Simulation summary

We ran r2SCAN+rVV10 on a Cd3BeTe4(2 1 0) slab (No. 215) (top layer Be (out of CdBe), then Te, half a layer of Cd and Te, from the bulk band edges) and found that its E_vac − E_CBM is 3.67 eV.
We ran r2SCAN+rVV10 on SrMo6Se6 (No. 174) and found that its magnetization M is 0.00 Bohr magnetons per atom.
We ran DFT (r2SCAN) on BaCaBi4O8 (No. 160) and found that its Bader volume averaged over Ba sites is 28.3 Å³, its Bader volume averaged over Ca sites is 12.2 Å³, its Bader volume averaged over Bi sites is 20.3 Å³ and its Bader volume averaged over O sites is 16.9 Å³.
We ran DFT (r2SCAN) on ScPtBi (F-43m) (at 300 K) and found that its median MFP of heat-carrying phonons is 87 nm, its median vg of heat-carrying phonons is 1.8 km/s and its median phonon lifetime (heat-carrying modes) is 51 ps.
When Sr2Pt4ZnAl3 (No. 115) is calculated with DFT (r2SCAN), the C11 is 151 GPa, the C12 is 60.9 GPa, the C13 is 93.8 GPa, the C33 is 142 GPa, the C44 is 36.6 GPa and the C66 is 2.0 GPa.
When La2FeTiPN3 (No. 129) (double counting: fixed, bands: pbesol, kelvin: 600) is calculated with PBEsol+DMFT at 600 K with a fixed double counting, paramagnetic, the charge gap of the paramagnetic DMFT solution is 0.0 eV, the mass enhancement m*/m from DFT+DMFT is 1.68, the electronic specific heat coefficient γ per formula unit from dynamical mean-field theory is 10.9 mJ/(mol K²), the largest long-lived local moment along one axis in paramagnetic DMFT is 0.64 Bohr magnetons and the maximum instantaneous local moment along a single axis (DMFT) is 1.93 Bohr magnetons.
We ran DFT-PBEsol on Nb8AlCr3Mo4 (Pm-3m) (on the lattice of Nb8Ta3AlMo4) and found that its reflectivity at 589 nm is 61.09 %, its index of refraction n for 589 nm light is 4.217, its optical constant k at λ = 589 nm is 4.017, its index of refraction n for 193 nm light is 0.836 and its optical constant k at λ = 193 nm is 2.587.
We ran r2SCAN+rVV10 on a-Si0.82N0.18 (2.577 g/cc) (remark: a learned potential made the glass) and found that its Cahill-Watson-Pohl minimum thermal conductivity at T = 300 K is 1.2 W/(m K), its Cahill–Pohl κ_min in the high-temperature limit is 1.5 W/(m K), its longitudinal sound velocity vl is 8.28 km/s and its shear-wave velocity VS is 4.71 km/s.
We ran r2SCAN with HSE06 band edges on a praseodymium-on-gallium antisite defect in cuspidine-type Pr4Ga2O9 (crystallographic site 4e, x/a = 0.15, y/b = 0.19, z/c = 0.62) (remark: further charges may be stable; 4f levels left out) and found that its charge-state transition level (0/2−) referenced to the VBM is 4.69 eV and its charge-state transition level (0/2−) under the CBM is 0.46 eV.
When HfNbSb (No. 59) is calculated with DFT (r2SCAN), the average interband contribution to Im(ε) in the 800–2500 nm range is 39.
When Ca4Al6CrO16 (No. 82) is calculated with DFT (r2SCAN), the number of electrons in occupied 3p states per Al atom is 0.7, the centroid of the occupied Al 3p PDOS (E_VBM = 0) is -2.61 eV, the number of electrons in occupied 3d states per Cr atom is 3.9, the centroid of the occupied Cr 3d PDOS (E_VBM = 0) is -3.71 eV, the number of electrons in occupied 2p states per O atom is 5.2 and the centroid of the occupied O 2p PDOS (E_VBM = 0) is -1.76 eV.
When GeSiSe3 (No. 12) is calculated with perturbation theory (r2SCAN), the ε_inf specified in the AMSET settings is 7.3.
When C6H16Cl4CoN2 (No. 15) is calculated with r2SCAN+rVV10, the distance to the convex hull is 73 meV atom⁻¹, the cohesive energy (E_coh) is 3.99 eV atom⁻¹ and the crystallographic density Dx is 1.74 g/cm^3.
When Sc5Sn2Sb (No. 140) is calculated with DFT (r2SCAN), the density of states at the Fermi level with spin-orbit coupling is 0.80 per eV per atom.
We ran DFT (r2SCAN) on Mg2AsN3 (No. 36) and found that its magnetization M is 0.00 Bohr magnetons per atom.
When LiCe3(PO4)4 (No. 1) is calculated with r2SCAN+U, the average partial charge on lithium by Bader partitioning is 0.93 e, the average partial charge on cerium by Bader partitioning is 2.50 e, the average partial charge on phosphorus by Bader partitioning is 3.87 e and the average partial charge on oxygen by Bader partitioning is -1.50 e.
We ran hybrid DFT (HSE06) on a KAl2Br7(0 1 0) slab (No. 14) (top layer 2 Br, then KBr2, from the bulk band edges) and found that its VBM depth below vacuum is 7.82 eV.
We ran r2SCAN+rVV10 shifted to the HSE06 gap on PbSc2Se4 (No. 62) and found that its calculated absorption edge offset above Eg is 0.54 eV, its energy at which direct absorption first reaches 10 per micrometre is 2.89 eV, its 589 nm absorption coefficient due to k-conserving transitions is 0.00 per μm and its ideal PCE at 0.5 μm absorber thickness (direct transitions only) is 9.9 %.
We ran DFT (r2SCAN) on Ca3AgSi3 (No. 12) and found that its average partial charge on calcium by Bader partitioning is 1.36 e, its average partial charge on silver by Bader partitioning is -0.66 e and its average partial charge on silicon by Bader partitioning is -1.14 e.
We ran DFT (r2SCAN) on Y4Ni3Ge (Pmm2) and found that its Y 4d partial density of states at the Fermi level per eV per Y atom is 0.75, its Ni 3d partial density of states at the Fermi level per eV per Ni atom is 0.36, its Ge 4s partial density of states at the Fermi level per eV per Ge atom is 0.024 and its Ge 4p partial density of states at the Fermi level per eV per Ge atom is 0.46.
When YMnCoGe2 (I-4m2) is calculated with DFT (r2SCAN), the magnetization M is 0.00 Bohr magnetons per atom.
When hole carriers in Sr2ScAlO5 (No. 46) is calculated with r2SCAN + spin-orbit coupling, the maximum S²σ/τ at 300 K is 8.9 ×10¹⁰ W/(m K² s), the maximum S²σ/τ at 600 K is 24 ×10¹⁰ W/(m K² s) and the maximum S²σ/τ at 900 K is 37 ×10¹⁰ W/(m K² s).
When a CuInTeS(1 0 1) slab (No. 24) (top layer Cu, then Te and, on the other side, top layer S, then In) is calculated with r2SCAN+rVV10, the surface energy averaged over both terminations is 0.48 J/m² and the mean tensile surface stress averaged over in-plane directions is 0.3 N/m.
When a TiMoC2(10-12) slab (No. 194) is calculated with DFT (r2SCAN), the γ_surf is 2.79 J/m².
When Sc4C2F (R-3m) is calculated with DFT (r2SCAN), the rigidity modulus is 52.1 GPa, the modulus of elasticity is 132 GPa, the Poisson's coefficient ν is 0.27, the crystallographic density Dx is 3.51 g/cm^3, the bulk modulus (K) is 93.6 GPa and the universal anisotropy factor AU is 1.4.
When monolayer GaS on a 1T-TaS2 electrode is calculated with r2SCAN+rVV10, the unrelaxed W_sep is 0.250 J/m², the interlayer distance is 3.329 Å and the work function Φ of the contact is 5.204 eV.
We ran DFT (r2SCAN) on MgTi4SnC2 (No. 187) and found that its density of states at the Fermi level with spin-orbit coupling is 0.35 per eV per atom.
We ran DFT (r2SCAN) on SrTiTaIr2 (I-4m2) and found that its reflectance at a wavelength of 450 nm is 44 %, its reflectance at a wavelength of 550 nm is 41 %, its reflectance at a wavelength of 633 nm is 45 % and its reflectance at a wavelength of 650 nm is 45 %.
We ran AM05 on PtGaSi (No. 129) and found that its mean density of states in a window of roughly ±0.4 eV centred on EF is 0.323 states/eV per atom.
When Li/Ga2AsSb (110) is calculated with r2SCAN with HSE06 band edges (remark: this method failed a lab check: a barrier's change between two contacts on one III–V crystal; this method failed a lab check: a barrier's change between two nitrides or other such compounds on Si or Ge), the n-type barrier height is -0.35 eV and the p-type barrier height is 0.76 eV.
When ZnGaCrO4 (No. 74) is calculated with r2SCAN+U, the C11 is 328 GPa, the C12 is 112 GPa, the C13 is 160 GPa, the C22 is 308 GPa, the C23 is 159 GPa and the C33 is 284 GPa.
We ran hybrid DFT (HSE06) on RbTlF4 (Pbcm) and found that its clamped-ion dielectric permittivity ε(∞) is 2.26, its refr. index is 1.50, its optical birefringence is 0.006, its sub-bandgap reflectance is 0.041 and its electronic polarizability volume is 7.71 Å³ per formula unit.